DFT results

AM05 predicts that a (100)-cut slab of YMn2GeSi (slab thickness of about 8 Å) has a magnetization M of 0.8 μB per atom.
r2SCAN+rVV10 predicts that the yttrium gallium telluride Y4GaTe3 [P2/c] has a magnetization M of 0.0 μB per atom.